| Formula | Space group | Functional | Shear modulus G [GPa] | Elastic modulus (E) [GPa] | lab value |
|---|---|---|---|---|---|
| orthorhombic HfRhGe | Pnma | r²SCAN | 87 | 226 | - |
| tetragonal LaCoGe3 | I4mm | r²SCAN | 59.4 | 149 | - |
| α-bismuth oxide | P21/c | r2SCAN+rVV10 | 33 | 86 | Bi2O3 (β (tetragonal)): Young's modulus = 90 GPa (490 nm film on fused quartz, (021) oriented, nanoindentation) |
| hexagonal LuTa3B8 | P6/mmm | r²SCAN | 230 | 541 | - |
| perovskite GdCoO3 | - | r²SCAN | 94.8 | 245 | - |
| orthorhombic LaY2C4S | Immm | r²SCAN | 49 | 129 | - |
| tetragonal NiBe2B2 | I4/mmm | r²SCAN | 92 | 235 | - |
| rhombohedral Ba3WO3(BO3)2 | R3m | r²SCAN | 37 | 96 | - |
| alpha-BBO | - | r2SCAN+rVV10 | 15 | 40 | BaB2O4 (β, R3): shear modulus = 11 GPa; BaB2O4 (phase not stated): Young's modulus = 30 GPa |
| Zr2CS MAX phase | P63/mmc | r²SCAN | 123 | 298 | - |
| Ba2AuN | Pbcm | r2SCAN+rVV10 | 17 | 44 | - |
| tetragonal EuNiSi3 | I4mm | r²SCAN | 68 | 168 | - |
| orthorhombic U5O13 | Pbam | r2SCAN+U | 64.3 | 172 | - |
| tetragonal LuOsBeSi2 | I-4m2 | GGA-PBE | 53 | 141 | - |
| Heusler Co2TiAl | Fm-3m | r²SCAN | 122 | 297 | - |
| orthorhombic WRe5B2 | Amm2 | r²SCAN | 178.7 | 465 | - |
| orthorhombic Ti5W3B4N4 | Amm2 | r²SCAN | 196 | 483 | - |
| Ru3IrSi2 | P4/mmm | GGA-PBE | 144 | 368 | - |
| rhombohedral nickel carbodiimide | R-3m | r2SCAN+rVV10 | 45 | 122 | - |
| KAgTe | P63/mmc | r2SCAN+rVV10 | 18 | 44 | - |
| kappa-sodium disilicate | - | r²SCAN | 33 | 79 | Na2Si2O5 (amorphous): shear modulus = 22.9 GPa, Young's modulus = 60.3 GPa |
| hexagonal Zr2Be3Zn | P63/mmc | r²SCAN | 83 | 200 | - |
| trigonal AuIn2SnP3 | P3m1 | r2SCAN+rVV10 | 22 | 58 | - |
| tetragonal Eu2Ta5O9 | P4/mmm | r²SCAN | 114 | 290 | - |